formula, symmetry, theory, result
TlAgSbTe3, P21/m, r2SCAN+rVV10, orbital-resolved DOS at EF for Te 5p (eV⁻¹ per Te atom) 0.60
Bi2PtPd2, "R-3m, No. 166", DFT (r2SCAN), orbital-resolved DOS at EF for Pd 4d (eV⁻¹ per Pd atom) 0.28; orbital-resolved DOS at EF for Pt 5d (eV⁻¹ per Pt atom) 0.27; orbital-resolved DOS at EF for Bi 6s (eV⁻¹ per Bi atom) 0.061; orbital-resolved DOS at EF for Bi 6p (eV⁻¹ per Bi atom) 0.45
ReMnIr6, P4/mmm, DFT (r2SCAN), orbital-resolved DOS at EF for Re 5d (eV⁻¹ per Re atom) 0.72; orbital-resolved DOS at EF for Mn 3d (eV⁻¹ per Mn atom) 0.37; orbital-resolved DOS at EF for Ir 5d (eV⁻¹ per Ir atom) 0.56
MgTi3Ni4, R-3m, DFT (r2SCAN), orbital-resolved DOS at EF for Ti 3d (eV⁻¹ per Ti atom) 1.02; orbital-resolved DOS at EF for Ni 3d (eV⁻¹ per Ni atom) 0.46
Co12GdB6, "R-3m, No. 166", DFT (r2SCAN), orbital-resolved DOS at EF for Gd 5d (eV⁻¹ per Gd atom) 0.26; orbital-resolved DOS at EF for Gd 4f (eV⁻¹ per Gd atom) 0.026; orbital-resolved DOS at EF for Co 3d (eV⁻¹ per Co atom) 0.73; orbital-resolved DOS at EF for B 2p (eV⁻¹ per B atom) 0.16
V4CP2, "P-62m, No. 189", DFT (r2SCAN), orbital-resolved DOS at EF for V 3d (eV⁻¹ per V atom) 1.09; orbital-resolved DOS at EF for C 2p (eV⁻¹ per C atom) 0.084; orbital-resolved DOS at EF for P 3p (eV⁻¹ per P atom) 0.078
Ir4CoFe, "Cmc2_1, No. 36", DFT (r2SCAN), orbital-resolved DOS at EF for Fe 3d (eV⁻¹ per Fe atom) 0.57; orbital-resolved DOS at EF for Co 3d (eV⁻¹ per Co atom) 1.00; orbital-resolved DOS at EF for Ir 5d (eV⁻¹ per Ir atom) 0.80
ZrTiRh6, P63/mmc, DFT (r2SCAN), orbital-resolved DOS at EF for Zr 4d (eV⁻¹ per Zr atom) 0.68; orbital-resolved DOS at EF for Ti 3d (eV⁻¹ per Ti atom) 1.16; orbital-resolved DOS at EF for Rh 4d (eV⁻¹ per Rh atom) 0.79
NiY7Se5, "Cmcm, No. 63", DFT (r2SCAN), orbital-resolved DOS at EF for Y 4d (eV⁻¹ per Y atom) 0.72; orbital-resolved DOS at EF for Ni 3d (eV⁻¹ per Ni atom) 0.43; orbital-resolved DOS at EF for Se 4p (eV⁻¹ per Se atom) 0.071
GaIr3Ca2, "R-3m, No. 166", DFT (r2SCAN), orbital-resolved DOS at EF for Ca 3d (eV⁻¹ per Ca atom) 0.14; orbital-resolved DOS at EF for Ir 5d (eV⁻¹ per Ir atom) 0.99; orbital-resolved DOS at EF for Ga 4s (eV⁻¹ per Ga atom) 0.065; orbital-resolved DOS at EF for Ga 4p (eV⁻¹ per Ga atom) 0.28
Au7Pt5Ba, "Imm2, No. 44", DFT (r2SCAN), orbital-resolved DOS at EF for Ba 5d (eV⁻¹ per Ba atom) 0.14; orbital-resolved DOS at EF for Pt 5d (eV⁻¹ per Pt atom) 0.64; orbital-resolved DOS at EF for Au 5d (eV⁻¹ per Au atom) 0.13
Zr3Mg, "Pmmn, No. 59", DFT (r2SCAN), orbital-resolved DOS at EF for Zr 4d (eV⁻¹ per Zr atom) 0.91
YAsS, "Pnma, No. 62", DFT (r2SCAN), orbital-resolved DOS at EF for Y 4d (eV⁻¹ per Y atom) 0.002; orbital-resolved DOS at EF for As 4s (eV⁻¹ per As atom) 0.002; orbital-resolved DOS at EF for As 4p (eV⁻¹ per As atom) 0.010; orbital-resolved DOS at EF for S 3p (eV⁻¹ per S atom) 0.001
Ag2Pd4La3, "C2/m, No. 12", DFT (r2SCAN), orbital-resolved DOS at EF for La 5d (eV⁻¹ per La atom) 0.85; orbital-resolved DOS at EF for La 4f (eV⁻¹ per La atom) 0.065; orbital-resolved DOS at EF for Pd 4d (eV⁻¹ per Pd atom) 0.12; orbital-resolved DOS at EF for Ag 4d (eV⁻¹ per Ag atom) 0.053
Al2MoSc, "Immm, No. 71", DFT (r2SCAN), orbital-resolved DOS at EF for Sc 3d (eV⁻¹ per Sc atom) 0.29; orbital-resolved DOS at EF for Mo 4d (eV⁻¹ per Mo atom) 0.57; orbital-resolved DOS at EF for Al 3p (eV⁻¹ per Al atom) 0.11
GaNiY2, "P4/mmm, No. 123", DFT (r2SCAN), orbital-resolved DOS at EF for Y 4d (eV⁻¹ per Y atom) 0.45; orbital-resolved DOS at EF for Ni 3d (eV⁻¹ per Ni atom) 0.43; orbital-resolved DOS at EF for Ga 4s (eV⁻¹ per Ga atom) 0.029; orbital-resolved DOS at EF for Ga 4p (eV⁻¹ per Ga atom) 0.41